Computed values

crystal	space group	method	result
LaPdGeO	No. 129	GGA-PBEsol	unit cell volume (Z = 2) 141.6 Å³
EuIr4Al8	I4/mmm	PBE+U	volume of the unit cell 422.5 Å³; number of formula units Z 2
Sr3AlHO4	No. 140	r²SCAN	unit cell volume (Z = 4) 507.2 Å³
TlPbH2Cl8	P-1	r²SCAN+rVV10	cell volume V 307.7 Å³; number of atoms in the cell 12
Cs2PtBr5	No. 123	r²SCAN+rVV10	cell volume (Z = 1) 292.9 Å³
K6I5Br	C2/m	r²SCAN+rVV10	conventional cell volume (Z = 2) 998.6 Å³
Ni2SbTe	No. 57	r²SCAN	conventional cell volume 283.4 Å³; number of atoms in the cell 16; volume per atom 17.71 Å³
SrRh2As2	No. 139	r²SCAN	cell volume (10 atoms) 199.4 Å³